Crystal  Symmetry  Method  Remark  Theoretical band gap Eg [eV]
YbBiO₂  R3̄m  OFR2  4f levels left out  0.00